Simulation summary

compound & space group & functional & remark & result \\
\hline
Sn4SiGe5 & Imm2 & GGA-PBEsol & - & unit cell volume (20 atoms) 540.3 Å³ \\
Heusler MoCo$_2$Si & Fm-3m & vdW-DF-cx & doubtful & unit cell volume 189.2 Å³; number of atoms in the cell 16; volume per atom 11.82 Å³ \\
BaCaCdSb$_2$ & Cmc2$_1$ & r²SCAN & - & unit cell volume (Z = 4) 670.9 Å³ \\
tricalcium tungstate (Ca$_3$WO$_6$) & R-3 & r2SCAN+U & - & unit cell volume (hexagonal axes, 60 atoms) 832.8 Å³ \\
BaZrSnO$_5$ & R-3m & r²SCAN & - & unit cell volume (hexagonal axes) 2680 Å³; number of atoms in the cell 192 \\
In$_2$GaPBi$_2$ & I-4m2 & GGA-PBEsol & - & unit cell volume 376.2 Å³; number of formula units Z 2; volume per atom 31.35 Å³ \\
Cu$_2$Lu$_2$STe$_3$ & C2 & MACE-MPA-0 (machine-learned potential) & - & unit cell volume (16 atoms) 404.9 Å³; volume per atom 25.31 Å³ \\
ScSn$_3$ & P6$_3$/mmc & r²SCAN & - & unit cell volume (8 atoms) 197.1 Å³ \\
Rh$_3$Zn$_2$In & P4/mmm & r²SCAN & - & unit cell volume (Z = 1) 85.97 Å³ \\
Rb$_4$NaLu$_3$Ta$_2$O$_{12}$ & P2 & r2SCANh & - & unit cell volume (Z = 1) 368.3 Å³ \\
Ga2TeSe & P-6m2 & r2SCAN+D3(BJ) & - & unit cell volume 218.5 Å³; number of atoms in the cell 8 \\
Bi$_2$SeS$_2$ & Pnma & r²SCAN & - & unit cell volume (20 atoms) 541.8 Å³; volume per atom 27.09 Å³ \\
BaCuO$_4$ & P-1 & GGA-PBEsol & - & unit cell volume (12 atoms) 169.6 Å³ \\
Cs$_2$CdO$_2$ & I4/mmm & HSE & - & unit cell volume 289.5 Å³; number of atoms in the cell 10 \\
Rb$_2$YScSe$_4$ & P2/m & vdW-DF2 & - & unit cell volume (Z = 1) 249.4 Å³ \\
In$_6$GaP$_7$ & R3m & PET-MAD-S 1.6 (machine-learned potential) & - & unit cell volume (hexagonal axes, Z = 3) 1047 Å³; volume per atom 24.94 Å³ \\
In$_3$AlAs$_2$Bi$_2$ & P3m1 & PET-OMat-S (machine-learned potential) & - & unit cell volume 264.3 Å³; number of formula units Z 1; volume per atom 33.03 Å³ \\
SrCa$_5$Ir$_2$O$_{12}$ & P1 & GGA-PBEsol & doubtful & unit cell volume 280.0 Å³; number of atoms in the cell 20; volume per atom 14.00 Å³ \\
BaCO3 & R3m & GGA-PBE & - & unit cell volume (hexagonal axes, 15 atoms) 238.0 Å³ \\
Zn2PAs3 & Cmc21 & r²SCAN & - & unit cell volume 517.8 Å³; number of atoms in the cell 24 \\
PdNiSi$_2$ & Pmn2$_1$ & PET-OMat-S (machine-learned potential) & - & unit cell volume (Z = 2) 109.1 Å³ \\
H4PF & P-43m & SevenNet-0+D3(BJ) (machine-learned potential) & - & unit cell volume (Z = 1) 59.00 Å³ \\
AuSbSSe & Amm2 & GGA-PBE & - & unit cell volume 180.7 Å³; number of atoms in the cell 8; volume per atom 22.58 Å³ \\
lanthanum yttrium oxide (LaYO$_3$) & P-6m2 & GGA-PBE & - & unit cell volume (Z = 1) 104.9 Å³ \\